Calculated properties

## monoclinic LaO₆TaTi (space group Cc)
HSE06 results
computed Eg: 5.3 eV

## rhombohedral SmTh (space group R3̄m)
r2SCAN results
remark: 4f levels left out
computed Eg: 0.0 eV